Computed values

As$_{2}$O$_{3}$ (arsenic trioxide) [P2$_{1}$/c, No. 14] by PBE+D3(BJ) => volume of the conventional unit cell 651.9 Å³, number of atoms in the cell 40, volume per atom 16.30 Å³
rhombohedral Ti4MoCN4 [R3m] by DFT-PBE => volume of the conventional unit cell (hexagonal axes, 30 atoms) 293.8 Å³